Calculated properties

With r2SCAN, we obtain for tetragonal GaNbO<sub>4</sub> (space group P-4m2, #115) a unit cell volume (6 atoms) of 61.46 Å³.
Calculations on hexagonal Ta<sub>2</sub>NbP<sub>3</sub> (space group P-6, #174) with PET-OMat-S (machine-learned potential) yield a unit cell volume of 108.3 Å³ and a number of formula units Z of 1.
With PBEsol, we obtain for hexagonal WZrGe<sub>2</sub> (space group P-6m2, #187) a unit cell volume of 68.12 Å³, a number of atoms in the cell of 4 and a volume per atom of 17.03 Å³.
Calculations on orthorhombic B<sub>5</sub>P<sub>3</sub>As<sub>2</sub> (space group Imm2, #44) with PBEsol yield a unit cell volume (Z = 2) of 247.0 Å³.
With PET-OMat-S (machine-learned potential), we obtain for rhombohedral Ga<sub>2</sub>O<sub>3</sub> (space group R3m, #160) a unit cell volume (hexagonal axes, Z = 3) of 160.1 Å³ and a volume per atom of 10.67 Å³.
Calculations on monoclinic ordered In<sub>0.2</sub>Al<sub>0.8</sub>Sb (space group Cm, #8) with PET-OMat-S (machine-learned potential) yield a unit cell volume of 627.3 Å³ and a number of atoms in the cell of 20.
Calculations on tetragonal LaSc<sub>2</sub>Zr (space group P4/mmm, #123) with r2SCAN yield a unit cell volume of 108.9 Å³ and a number of atoms in the cell of 4.
With PBEsol, we obtain for rhombohedral Mg<sub>3</sub>ZnO<sub>4</sub> (space group R-3m, #166) a unit cell volume (hexagonal axes) of 226.7 Å³ and a number of formula units Z of 3.
Calculations on rhombohedral Tm<sub>3</sub>AlO<sub>6</sub> (space group R-3, #148) with r2SCAN yield a unit cell volume (hexagonal axes, 60 atoms) of 745.8 Å³ and a volume per atom of 12.43 Å³.
Calculations on CaNb4Pd2 (space group P4/mmm) with r2SCAN yield a unit cell volume of 1292 Å³ and a number of formula units Z of 10.
Calculations on rhombohedral CdPbP<sub>2</sub> (space group R3m, #160) with PBEsol yield a unit cell volume (hexagonal axes) of 317.6 Å³ and a number of atoms in the cell of 12.
Calculations on tetragonal Sr<sub>2</sub>CrF<sub>6</sub> (space group I4/mmm, #139) with r2SCAN+U yield a unit cell volume of 264.8 Å³ and a number of formula units Z of 2.